Calculated properties

Crystal  Space group  Method  Calculated band gap [eV]
NaMgF3  Pm-3m  DFT-HSE06  8.35